When SrSn2S4 [Pnma] is calculated with r2SCAN+rVV10, the V_zz at the Sr nucleus is 2.45 ×10²¹ V/m², the EFG asymmetry parameter η at the Sr site is 0.17, the size of the Sr NMR quadrupolar coupling C_Q is 18.1 MHz and the Sr NQR frequency ν_NQR (highest line) is 3.00 MHz. When monoclinic AgAsO4 [C2/c] is calculated with r²SCAN, the V_zz at the Ag nucleus is -9.83 ×10²¹ V/m², the EFG asymmetry parameter η at the Ag site is 0.18, the V_zz at the As nucleus is 1.89 ×10²¹ V/m², the EFG asymmetry parameter η at the As site is 0.92, the size of the As NMR quadrupolar coupling C_Q is 14.2 MHz and the As NQR frequency ν_NQR (highest line) is 8.03 MHz. We ran r²SCAN on tetragonal Y4Ag3Al [P4/mmm] and found that its V_zz at the Al nucleus is -1.13 ×10²¹ V/m², its EFG asymmetry parameter η at the Al site is 0.00, its size of the Al NMR quadrupolar coupling C_Q is 4.00 MHz and its Al NQR frequency ν_NQR (highest line) is 1.20 MHz. We ran r²SCAN on cubic RbMgBO3 [P213] and found that its V_zz at the O nucleus is 3.72 ×10²¹ V/m², its EFG asymmetry parameter η at the O site is 0.74, its size of the O NMR quadrupolar coupling C_Q is 2.30 MHz and its O NQR frequency ν_NQR (highest line) is 0.636 MHz. When tetragonal Zr4RhCu [I422] is calculated with r²SCAN, the V_zz at the Zr nucleus is -7.34 ×10²¹ V/m², the EFG asymmetry parameter η at the Zr site is 0.63, the size of the Zr NMR quadrupolar coupling C_Q is 31.3 MHz, the Zr NQR frequency ν_NQR (highest line) is 8.79 MHz, the V_zz at the Rh nucleus is -4.81 ×10²¹ V/m² and the EFG asymmetry parameter η at the Rh site is 0.00. When tetragonal NaAcOCl2 [P4/nmm] is calculated with r²SCAN, the V_zz at the O nucleus is 0.59 ×10²¹ V/m², the EFG asymmetry parameter η at the O site is 0.00, the size of the O NMR quadrupolar coupling C_Q is 0.368 MHz and the O NQR frequency ν_NQR (highest line) is 0.110 MHz. When triclinic C18H18FNO [P-1] is calculated with r2SCAN+rVV10, the V_zz at the O nucleus is -18.3 ×10²¹ V/m², the EFG asymmetry parameter η at the O site is 0.96, the size of the O NMR quadrupolar coupling C_Q is 11.3 MHz, the O NQR frequency ν_NQR (highest line) is 3.01 MHz, the V_zz at the N nucleus is -10.2 ×10²¹ V/m² and the EFG asymmetry parameter η at the N site is 0.14. We ran r2SCAN+rVV10 on hexagonal Sr3Cu [P63/mcm] and found that its V_zz at the Sr nucleus is 2.18 ×10²¹ V/m², its EFG asymmetry parameter η at the Sr site is 0.75, its size of the Sr NMR quadrupolar coupling C_Q is 16.1 MHz, its Sr NQR frequency ν_NQR (highest line) is 2.56 MHz, its V_zz at the Cu nucleus is -1.10 ×10²¹ V/m² and its EFG asymmetry parameter η at the Cu site is 0.00.